Simulation summary

## InBa3S4Cl (space group I4/mcm)
DFT-PBE results
cell volume (Z = 4): 1038 Å³

## Ni2RuAl4 (space group R3m)
BEEF-vdW results
volume of the unit cell (hexagonal axes, Z = 3): 291.5 Å³
volume per atom: 13.88 Å³

## AlCuTe2 (space group R3m)
MACE-MPA-0 (machine-learned potential) results
volume of the unit cell (hexagonal axes, Z = 3): 338.5 Å³
volume per atom: 28.21 Å³

## PbSnSSe (space group Cm)
DFT-HSE06 results
unit-cell volume (Z = 4): 442.3 Å³
volume per atom: 27.64 Å³

## Al5GaSb6 (space group C222)
DFT-r2SCAN results
unit-cell volume: 706.7 Å³
number of formula units Z: 2

## Mn2LuSi2 (space group I4/mmm)
TM results
volume of the conventional unit cell (Z = 2): 147.1 Å³

## NiBa2As2 (space group C2/m)
DFT-r2SCAN results
unit cell volume: 543.6 Å³
number of atoms in the cell: 20

## HfTi3N4 (space group Cmmm)
DFT-r2SCAN results
cell volume V: 161.0 Å³
number of formula units Z: 2